First-principles data

rhombohedral Y5P4Sb (R-3m, No. 166) by DFT-PBEsol → unit cell volume (hexagonal axes) 695.1 Å³, number of formula units Z 3